Calculated properties

Calculations on ZnF$_2$·2H$_2$O in C2/m, monoclinic with r2SCAN+rVV10 yield a V$_{zz}$ at the F nucleus of -3.80 ×10²¹ V/m² and a F quadrupolar asymmetry parameter η$_Q$ of 0.80. Calculations on Ti$_4$MnCo in P4/mmm, tetragonal with r2SCAN yield a (ρλ)_max (worst transport axis) of 16.4 ×10⁻¹⁶ Ω m² and a transport spin polarisation of -4 %.